| Crystal | Symmetry | Theory | Result |
|---|---|---|---|
| PdIr₂Cr | R-3m, #166 | r2SCAN meta-GGA | principal EFG component V_zz at the Cr site -2.49 ×10²¹ V/m²; EFG asymmetry parameter η at the Cr site 0.85; magnitude of e²qQ/h at the Cr site 9.04 MHz; frequency of the uppermost Cr NQR line 5.04 MHz; principal EFG component V_zz at the Pd site 1.19 ×10²¹ V/m²; EFG asymmetry parameter η at the Pd site 0.30 |
| VTiSb | Pmmn, #59 | r2SCAN meta-GGA | principal EFG component V_zz at the Ti site -3.88 ×10²¹ V/m²; EFG asymmetry parameter η at the Ti site 0.52; magnitude of e²qQ/h at the Ti site 23.2 MHz; frequency of the uppermost Ti NQR line 4.83 MHz; principal EFG component V_zz at the V site -1.38 ×10²¹ V/m²; EFG asymmetry parameter η at the V site 0.10 |
| spinel Mn₂CoO₄ | - | r²SCAN+U | principal EFG component V_zz at the Co site -1.76 ×10²¹ V/m²; EFG asymmetry parameter η at the Co site 0.22; magnitude of e²qQ/h at the Co site 17.9 MHz; frequency of the uppermost Co NQR line 3.82 MHz; principal EFG component V_zz at the Mn site 1.72 ×10²¹ V/m²; EFG asymmetry parameter η at the Mn site 0.49 |
| K2NiF4-type ZrBa₂S₄ | - | r²SCAN+rVV10 | principal EFG component V_zz at the Ba site -4.96 ×10²¹ V/m²; EFG asymmetry parameter η at the Ba site 0.00; magnitude of e²qQ/h at the Ba site 28.3 MHz; frequency of the uppermost Ba NQR line 14.1 MHz; principal EFG component V_zz at the Zr site -0.73 ×10²¹ V/m²; EFG asymmetry parameter η at the Zr site 0.00 |
| CuBi₂KS₄ | Cmc2₁, #36 | r2SCAN meta-GGA | principal EFG component V_zz at the K site -0.53 ×10²¹ V/m²; EFG asymmetry parameter η at the K site 0.23; magnitude of e²qQ/h at the K site 0.772 MHz; frequency of the uppermost K NQR line 0.389 MHz; principal EFG component V_zz at the Cu site 7.91 ×10²¹ V/m²; EFG asymmetry parameter η at the Cu site 0.35 |
| CuAg₅Br₈ | I-4, #82 | r²SCAN+U+rVV10 | principal EFG component V_zz at the Cu site -6.77 ×10²¹ V/m²; EFG asymmetry parameter η at the Cu site 0.00; magnitude of e²qQ/h at the Cu site 36.0 MHz; frequency of the uppermost Cu NQR line 18.0 MHz |
| RuFe₃Sc₂ | P6₃/mmc, #194 | r2SCAN meta-GGA | principal EFG component V_zz at the Sc site 0.36 ×10²¹ V/m²; EFG asymmetry parameter η at the Sc site 0.00; magnitude of e²qQ/h at the Sc site 1.90 MHz; frequency of the uppermost Sc NQR line 0.408 MHz; principal EFG component V_zz at the Fe site -4.92 ×10²¹ V/m²; EFG asymmetry parameter η at the Fe site 0.21 |
| Ni₂YSrP₂ | P6₃/mmc, #194 | r2SCAN meta-GGA | principal EFG component V_zz at the Sr site -5.61 ×10²¹ V/m²; EFG asymmetry parameter η at the Sr site 0.00; magnitude of e²qQ/h at the Sr site 41.4 MHz; frequency of the uppermost Sr NQR line 6.89 MHz; principal EFG component V_zz at the Y site -1.91 ×10²¹ V/m²; EFG asymmetry parameter η at the Y site 0.00 |
| GaZnCuF₆ | P-31c, #163 | r2SCAN meta-GGA | principal EFG component V_zz at the Cu site 0.37 ×10²¹ V/m²; EFG asymmetry parameter η at the Cu site 0.00; magnitude of e²qQ/h at the Cu site 1.94 MHz; frequency of the uppermost Cu NQR line 0.972 MHz; principal EFG component V_zz at the Zn site 2.32 ×10²¹ V/m²; EFG asymmetry parameter η at the Zn site 0.00 |
| Bi₃Te | Pmm2, #25 | r²SCAN+rVV10 | principal EFG component V_zz at the Te site 3.52 ×10²¹ V/m²; EFG asymmetry parameter η at the Te site 0.59 |
| FeHfAs | Pnma, #62 | r2SCAN meta-GGA | principal EFG component V_zz at the As site 5.75 ×10²¹ V/m²; EFG asymmetry parameter η at the As site 0.13; magnitude of e²qQ/h at the As site 43.2 MHz; frequency of the uppermost As NQR line 21.7 MHz |
| ZnIr₂Ni₈ | C2/m, #12 | r2SCAN meta-GGA | principal EFG component V_zz at the Zn site -0.80 ×10²¹ V/m²; EFG asymmetry parameter η at the Zn site 0.22; magnitude of e²qQ/h at the Zn site 2.35 MHz; frequency of the uppermost Zn NQR line 0.698 MHz |
| RuCuGa2 | P4/mmm | r2SCAN meta-GGA | principal EFG component V_zz at the Ru site -0.89 ×10²¹ V/m²; EFG asymmetry parameter η at the Ru site 0.00; magnitude of e²qQ/h at the Ru site 9.86 MHz; frequency of the uppermost Ru NQR line 2.96 MHz; principal EFG component V_zz at the Cu site -3.78 ×10²¹ V/m²; EFG asymmetry parameter η at the Cu site 0.00 |
| Mo₃LiCs₂F₁₂ | R-3m, #166 | r²SCAN+U | principal EFG component V_zz at the Cs site 2.45 ×10²¹ V/m²; EFG asymmetry parameter η at the Cs site 0.00; magnitude of e²qQ/h at the Cs site 0.203 MHz; frequency of the uppermost Cs NQR line 0.043 MHz; principal EFG component V_zz at the Li site 0.027 ×10²¹ V/m²; EFG asymmetry parameter η at the Li site 0.00 |
| Pb₂BaCl₆ | P-31m, #162 | r²SCAN+rVV10 | principal EFG component V_zz at the Cl site -5.56 ×10²¹ V/m²; EFG asymmetry parameter η at the Cl site 0.11; magnitude of e²qQ/h at the Cl site 11.0 MHz; frequency of the uppermost Cl NQR line 5.51 MHz |
| C20H24Cd2Cl4N2O4 | P-1 | r²SCAN+rVV10 | principal EFG component V_zz at the N site 2.46 ×10²¹ V/m²; EFG asymmetry parameter η at the N site 0.94; magnitude of e²qQ/h at the N site 1.22 MHz; frequency of the uppermost N NQR line 1.20 MHz |
| As₂Cl₄F₆ | P4/n, #85 | r²SCAN+rVV10 | principal EFG component V_zz at the Cl site 37.1 ×10²¹ V/m²; EFG asymmetry parameter η at the Cl site 0.03; magnitude of e²qQ/h at the Cl site 73.3 MHz; frequency of the uppermost Cl NQR line 36.7 MHz |
| Ga₄ZnSc | Immm, #71 | r2SCAN meta-GGA | principal EFG component V_zz at the Sc site -0.81 ×10²¹ V/m²; EFG asymmetry parameter η at the Sc site 0.41; magnitude of e²qQ/h at the Sc site 4.32 MHz; frequency of the uppermost Sc NQR line 0.909 MHz; principal EFG component V_zz at the Zn site 3.39 ×10²¹ V/m²; EFG asymmetry parameter η at the Zn site 0.98 |
| Fe₂ScGeC | Cmcm, #63 | r2SCAN meta-GGA | principal EFG component V_zz at the Ge site -7.06 ×10²¹ V/m²; EFG asymmetry parameter η at the Ge site 0.63; magnitude of e²qQ/h at the Ge site 33.4 MHz; frequency of the uppermost Ge NQR line 5.39 MHz; principal EFG component V_zz at the C site -2.67 ×10²¹ V/m²; EFG asymmetry parameter η at the C site 0.21 |
| AlGa₂ZnSr | I-4m2, #119 | r2SCAN meta-GGA | principal EFG component V_zz at the Sr site 2.16 ×10²¹ V/m²; EFG asymmetry parameter η at the Sr site 0.00; magnitude of e²qQ/h at the Sr site 16.0 MHz; frequency of the uppermost Sr NQR line 2.66 MHz; principal EFG component V_zz at the Zn site -3.22 ×10²¹ V/m²; EFG asymmetry parameter η at the Zn site 0.00 |
| Rh2Pt3Cu3 | Immm | r2SCAN meta-GGA | principal EFG component V_zz at the Rh site 1.11 ×10²¹ V/m² |
| PdMg₃Ca | Cmmm, #65 | r2SCAN meta-GGA | principal EFG component V_zz at the Ca site -1.48 ×10²¹ V/m²; EFG asymmetry parameter η at the Ca site 0.27; magnitude of e²qQ/h at the Ca site 1.46 MHz; frequency of the uppermost Ca NQR line 0.311 MHz; principal EFG component V_zz at the Pd site -4.17 ×10²¹ V/m²; EFG asymmetry parameter η at the Pd site 0.11 |
| RhBaSiN | P4/nmm, #129 | r2SCAN meta-GGA | principal EFG component V_zz at the Ba site 2.21 ×10²¹ V/m²; EFG asymmetry parameter η at the Ba site 0.00; magnitude of e²qQ/h at the Ba site 12.6 MHz; frequency of the uppermost Ba NQR line 6.29 MHz; principal EFG component V_zz at the Rh site 9.64 ×10²¹ V/m²; EFG asymmetry parameter η at the Rh site 0.00 |
| GaZn₃Rh₄ | I4/mmm, #139 | r2SCAN meta-GGA | principal EFG component V_zz at the Rh site 1.07 ×10²¹ V/m²; EFG asymmetry parameter η at the Rh site 0.96; principal EFG component V_zz at the Ga site 0.08 ×10²¹ V/m²; EFG asymmetry parameter η at the Ga site 0.00; magnitude of e²qQ/h at the Ga site 0.329 MHz; frequency of the uppermost Ga NQR line 0.165 MHz |